formula & space group & theory & result \\
\hline
MnAmS3 & Pnma & DFT-r2SCAN & normalized first moment of the occupied S 3p projected density of states about E_F -3.37 eV \\
RbCeRhS3 & P21/m & r²SCAN+rVV10 & normalized first moment of the occupied Rh 4d projected density of states about E_F -2.80 eV; S 3p PDOS per atom integrated over occupied states 4.6; normalized first moment of the occupied S 3p projected density of states about E_F -3.36 eV \\